Calculated properties

Compound, Space group, Case, Theory, "Anisotropic Eliashberg Tc (r2SCAN, with any spin-orbit correction) [K]"
Y5ZnS4, I4/m, -, anisotropic Eliashberg theory in r²SCAN, 0.0
Sc2RhIn, P4/mmm, -, anisotropic Eliashberg theory in r²SCAN, 4.1
YTcRu, Ima2, spin-orbit: if heavy, anisotropic Eliashberg theory in r²SCAN, 8.7